Task: estimate the optB86b-vdW result for orthorhombic AgSbSBr2 (Cmcm).
Answer: mass per unit volume 5.52 g/cc and decomposition energy ΔE_d (compound minus competing phases) 14 meV atom⁻¹

Task: estimate the DFT-r2SCAN result for Li2MgGeO4 (I-4m2).
Answer: mass per unit volume 4.21 g/cc and atomisation energy per atom 4.79 eV/atom